DFT (r2SCAN) gives BaPdO3 (P63/mmc) a closest Pd–O contact distance of 2.01 angstrom and a closest Ba–O contact distance of 2.85 angstrom.
r2SCAN+rVV10 gives Hg2CdSe3 (Cc) a closest Cd–Se contact distance of 2.64 angstrom and a closest Hg–Se contact distance of 2.66 angstrom.
DFT (r2SCAN) gives Ba3Al2Si4 (C2/m) a closest Al–Si contact distance of 2.51 angstrom, a NN Si–Si separation of 2.54 angstrom and a closest Ba–Si contact distance of 3.22 angstrom.
r2SCAN+rVV10 predicts that Mg2MnTe3 (Cc) has a closest Mn–Te contact distance of 2.73 angstrom and a closest Mg–Te contact distance of 2.78 angstrom.
DFT (r2SCAN) gives WIrZn (P4/nmm) a closest Ir–Zn contact distance of 2.64 angstrom and a closest W–Ir contact distance of 2.68 angstrom.
DFT (r2SCAN) predicts that AgMoAsO6 (P-31c) has a closest As–O contact distance of 1.84 angstrom, a closest Mo–O contact distance of 1.93 angstrom and a closest Ag–O contact distance of 2.44 angstrom.
DFT (r2SCAN) gives Ag2Se (Cmcm) a closest Ag–Se contact distance of 2.80 angstrom and a NN Ag–Ag separation of 2.92 angstrom.
DFT (r2SCAN) gives BaBi2Al2O7 (R32) a closest Al–O contact distance of 1.74 angstrom, a closest Bi–O contact distance of 2.07 angstrom and a closest Ba–O contact distance of 2.75 angstrom.
DFT (r2SCAN) predicts that U5Re3C8 (P4/mbm) has a closest Re–C contact distance of 2.03 angstrom and a closest U–C contact distance of 2.43 angstrom.
r2SCAN+U predicts that MnSO4 (C2/c) has a closest S–O contact distance of 1.48 angstrom and a closest Mn–O contact distance of 2.11 angstrom.
DFT (r2SCAN) gives Sc2Hf2Rh3 (R-3m) a closest Hf–Rh contact distance of 2.71 angstrom and a closest Sc–Rh contact distance of 2.84 angstrom.
DFT (r2SCAN) predicts that SrAg2Ga3 (Cmcm) has a NN Ga–Ga separation of 2.56 angstrom, a closest Ag–Ga contact distance of 2.62 angstrom and a closest Sr–Ga contact distance of 3.37 angstrom.
DFT (r2SCAN) gives LaPdF6 (P-1) a closest Pd–F contact distance of 1.94 angstrom and a closest La–F contact distance of 2.44 angstrom.
DFT (r2SCAN) gives Cu2ZrSe3 (C2/m) a closest Cu–Se contact distance of 2.40 angstrom and a closest Zr–Se contact distance of 2.57 angstrom.
DFT (r2SCAN) predicts that Ca2MgPd3Ge4 (P-4m2) has a closest Pd–Ge contact distance of 2.47 angstrom, a closest Mg–Ge contact distance of 2.64 angstrom and a closest Ca–Ge contact distance of 3.21 angstrom.
DFT (r2SCAN) predicts that Sc6MnAs2 (P-62m) has a closest Sc–Mn contact distance of 2.70 angstrom and a closest Sc–As contact distance of 2.80 angstrom.